PBEsol gives Al3Pd2RhY2La [Amm2] a conventional cell volume (Z = 2) of 356.3 Å³. r2SCAN gives TaP (tantalum phosphide) [P-6m2] a cell volume (2 atoms) of 31.56 Å³ and a volume per atom of 15.78 Å³. MACE-MPA-0 (machine-learned potential) predicts that Ta2NbVO10 (tantalum niobium vanadium oxide) [Pm] has a cell volume (Z = 1) of 195.2 Å³. r2SCAN predicts that Pd2BaGeAs [I4/mmm] has a cell volume V of 421.4 Å³ and a number of formula units Z of 4. PBEsol gives ZnCr2O4 (zinc chromium oxide) [Fd-3m] (remark: not the ground state) a unit cell volume (56 atoms) of 572.1 Å³. r2SCAN gives intermetallic CaIn2 [R-3m] a unit cell volume (hexagonal axes) of 266.7 Å³ and a number of formula units Z of 3. MS-PBEl gives Ga4Si2TeSe [I-4] a unit-cell volume of 396.0 Å³ and a number of formula units Z of 2. r2SCAN+rVV10 predicts that Be3ReO3N2H [Pm] has a unit cell volume of 153.4 Å³ and a number of formula units Z of 2.